First-principles data

r2SCAN meta-GGA predicts that TiMoS$_{3}$ in #11 has an imaginary part of the interband dielectric function at 0.5 eV of 36, an imaginary part of the interband dielectric function at 0.75 eV of 25, an imaginary part of the interband dielectric function at 1 eV of 20, an imaginary part of the interband dielectric function at 1.25 eV of 14, an imaginary part of the interband dielectric function at 1.5 eV of 11 and an imaginary part of the interband dielectric function at 2 eV of 8.9.
r2SCAN meta-GGA gives BaPd$_{6}$As$_{2}$ in #123 an imaginary part of the interband dielectric function at 3 eV of 8.1 and an imaginary part of the interband dielectric function at 5 eV of 4.5.
r2SCAN meta-GGA gives Al$_{11}$S$_{16}$ in #115 an imaginary part of the interband dielectric function at 3 eV of 0.48 and an imaginary part of the interband dielectric function at 5 eV of 3.5.
r2SCAN meta-GGA gives Ba$_{2}$PdIn$_{3}$ in #8 an imaginary part of the interband dielectric function at 0.5 eV of 47, an imaginary part of the interband dielectric function at 0.75 eV of 54, an imaginary part of the interband dielectric function at 1 eV of 36, an imaginary part of the interband dielectric function at 1.25 eV of 30, an imaginary part of the interband dielectric function at 1.5 eV of 21 and an imaginary part of the interband dielectric function at 2 eV of 15.
r2SCAN meta-GGA gives Ca$_{2}$Ni$_{2}$Sn$_{3}$ in #12 an imaginary part of the interband dielectric function at 0.5 eV of 41, an imaginary part of the interband dielectric function at 0.75 eV of 33, an imaginary part of the interband dielectric function at 1 eV of 23, an imaginary part of the interband dielectric function at 1.25 eV of 21, an imaginary part of the interband dielectric function at 1.5 eV of 22 and an imaginary part of the interband dielectric function at 2 eV of 18.
r2SCAN meta-GGA predicts that Rh$_{5}$Cu in #123 has an imaginary part of the interband dielectric function at 0.5 eV of 201, an imaginary part of the interband dielectric function at 0.75 eV of 106, an imaginary part of the interband dielectric function at 1 eV of 71, an imaginary part of the interband dielectric function at 1.25 eV of 56, an imaginary part of the interband dielectric function at 1.5 eV of 45 and an imaginary part of the interband dielectric function at 2 eV of 27.
r2SCAN meta-GGA predicts that Ba$_{2}$Zn$_{3}$Si$_{4}$ in #12 has an imaginary part of the interband dielectric function at 3 eV of 19 and an imaginary part of the interband dielectric function at 5 eV of 7.1.
r2SCAN meta-GGA gives Ba2CaPd2 in Immm an imaginary part of the interband dielectric function at 3 eV of 8.7 and an imaginary part of the interband dielectric function at 5 eV of 2.7.
r2SCAN meta-GGA predicts that GdIrCu in Imma has an imaginary part of the interband dielectric function at 3 eV of 15 and an imaginary part of the interband dielectric function at 5 eV of 8.1.
r2SCAN meta-GGA gives Nb$_{6}$CrRu$_{5}$ in #65 an imaginary part of the interband dielectric function at 3 eV of 27 and an imaginary part of the interband dielectric function at 5 eV of 19.
r2SCAN meta-GGA predicts that Ba3Zn2Ga2 in C2/m has an imaginary part of the interband dielectric function at 3 eV of 7.7 and an imaginary part of the interband dielectric function at 5 eV of 4.6.
r²SCAN+rVV10 gives CsAgPb$_{2}$Cl$_{7}$ in #119 an imaginary part of the interband dielectric function at 3 eV of 1.0 and an imaginary part of the interband dielectric function at 5 eV of 3.0.
r2SCAN meta-GGA predicts that AgAuZn$_{4}$ in #216 has an imaginary part of the interband dielectric function at 0.5 eV of 30, an imaginary part of the interband dielectric function at 0.75 eV of 40, an imaginary part of the interband dielectric function at 1 eV of 41, an imaginary part of the interband dielectric function at 1.25 eV of 35, an imaginary part of the interband dielectric function at 1.5 eV of 34 and an imaginary part of the interband dielectric function at 2 eV of 39.
r2SCAN meta-GGA predicts that SrSn5 in Immm has an imaginary part of the interband dielectric function at 3 eV of 9.8 and an imaginary part of the interband dielectric function at 5 eV of 5.3.
r2SCAN meta-GGA predicts that PdCu$_{4}$Au$_{3}$ in #51 has an imaginary part of the interband dielectric function at 0.5 eV of 49, an imaginary part of the interband dielectric function at 0.75 eV of 27, an imaginary part of the interband dielectric function at 1 eV of 22, an imaginary part of the interband dielectric function at 1.25 eV of 17, an imaginary part of the interband dielectric function at 1.5 eV of 14 and an imaginary part of the interband dielectric function at 2 eV of 12.
r2SCAN meta-GGA predicts that CaLa$_{2}$Zn$_{9}$ in #166 has an imaginary part of the interband dielectric function at 3 eV of 9.1 and an imaginary part of the interband dielectric function at 5 eV of 6.4.